Computed values

Y3Rh9Sn3B2 (P-62m, #189) by DFT-r2SCAN → N(EF) including spin-orbit coupling 0.31 per eV per atom